Calculated properties

Task: estimate the r2SCAN result for Y3Co2Ge4 (#12).
Answer: unit-cell volume 352.3 Å³ and number of atoms in the cell 18

Q: What does r2SCAN give for K2CrTe2 (#12)?
A: The unit-cell volume is 729.4 Å³, the number of formula units Z is 4 and the volume per atom is 36.47 Å³.

Task: estimate the r2SCAN+rVV10 result for AgAl3 (Pm-3m).
Answer: unit cell volume (4 atoms) 65.25 Å³ and volume per atom 16.31 Å³

Task: estimate the HSE06 result for MgRh5 (#189).
Answer: unit cell volume (Z = 1) 83.14 Å³ and volume per atom 13.86 Å³

Q: What does PBE give for V2BO4 (#44)?
A: The unit cell volume is 232.4 Å³ and the number of atoms in the cell is 28.

Q: What does r2SCAN give for Tl2In2BrCl5 (#1)?
A: The cell volume is 325.2 Å³ and the number of formula units Z is 1.

Q: What does r2SCAN give for Sc6Se5S (#12)?
A: The volume of the unit cell (24 atoms) is 482.2 Å³.

Q: What does HISS give for 4H-Ag (#194)?
A: The cell volume V (4 atoms) is 71.10 Å³.

Task: estimate the r2SCANh result for Ba2MnTiO5 (Ima2).
Answer: volume of the conventional unit cell (Z = 4) 523.1 Å³

Task: estimate the MACE-MPA-0 (machine-learned potential) result for Ca2TiSiO6 (P4/mmm).
Answer: unit-cell volume (10 atoms) 105.1 Å³

Q: What does r2SCAN+rVV10 give for PuSe2IBr (#2)?
A: The volume of the conventional unit cell is 327.4 Å³ and the number of atoms in the cell is 10.

Task: estimate the r2SCAN result for δ-AuSn (#194).
Answer: conventional cell volume (4 atoms) 92.00 Å³ and volume per atom 23.00 Å³

Q: What does r2SCAN+U give for TiSnVO6 (#102)?
A: The unit-cell volume (Z = 2) is 194.0 Å³.

Q: What does r2SCAN give for Zr4CdGa2 (#65)?
A: The conventional cell volume (Z = 2) is 278.3 Å³.

Q: What does r2SCANh give for eta-carbide-type Ti4Ni2O?
A: The unit cell volume is 1430 Å³ and the number of atoms in the cell is 112.

Q: What does r2SCANh give for Ga2SiSe (#122)?
A: The conventional cell volume is 368.3 Å³ and the number of atoms in the cell is 16.

Task: estimate the r2SCAN result for HfTiO4 (P2/c) (remark: doubtful: the cells may differ in a second way, such as a distortion that only some of them made, so their differences needn't come from the stated change).
Answer: volume of the unit cell 132.7 Å³ and number of atoms in the cell 12

Q: What does r2SCAN give for MnNi6Ge (#123)?
A: The volume of the conventional unit cell (Z = 1) is 88.96 Å³.

Task: estimate the LDA result for WPd4 (#87).
Answer: volume of the conventional unit cell 142.1 Å³ and number of atoms in the cell 10

Q: What does MACE-MPA-0+D3(BJ) (machine-learned potential) give for SrHfO3 (#167)?
A: The volume of the conventional unit cell (hexagonal axes) is 411.5 Å³, the number of formula units Z is 6 and the volume per atom is 13.72 Å³.

Task: estimate the vdW-DF3-opt2 result for BaInGeH (#156).
Answer: cell volume 94.06 Å³ and number of atoms in the cell 4

Task: estimate the SCAN result for NbAg (#65).
Answer: unit cell volume (4 atoms) 69.71 Å³

Task: estimate the r2SCAN result for ZnCd2Se3 (#24).
Answer: cell volume V (Z = 4) 571.6 Å³ and volume per atom 23.82 Å³

Q: What does r2SCAN give for Ti4Fe (I4/m)?
A: The unit cell volume is 155.4 Å³ and the number of atoms in the cell is 10.

Q: What does r2SCAN give for Ta4Nb2C5 (#12)?
A: The unit cell volume (Z = 2) is 264.9 Å³.

Task: estimate the PBEsol result for KInS (P21/m).
Answer: unit cell volume (6 atoms) 172.5 Å³ and volume per atom 28.75 Å³

Task: estimate the r2SCAN+rVV10 result for Cs2K3Zn5As5 (#8).
Answer: cell volume 826.8 Å³, number of formula units Z 2 and volume per atom 27.56 Å³

Q: What does PBEsol give for Pt2Ag (#139) (remark: doubtful: it relaxed to a cell whose proportions differ from the given one's by over 8%)?
A: The conventional cell volume is 92.84 Å³ and the number of atoms in the cell is 6.

Task: estimate the r2SCAN result for SnSb4O12 (#60).
Answer: unit-cell volume 1089 Å³ and number of formula units Z 4

Task: estimate the vdW-DF-cx result for SnWS2Se2 (#187).
Answer: unit cell volume (6 atoms) 126.9 Å³

Task: estimate the r2SCAN+rVV10 result for HgSn3SbP (#44).
Answer: unit cell volume 376.1 Å³ and number of formula units Z 2

Q: What does LDA give for NaBaInP2 (#115)?
A: The unit cell volume is 158.5 Å³, the number of atoms in the cell is 5 and the volume per atom is 31.71 Å³.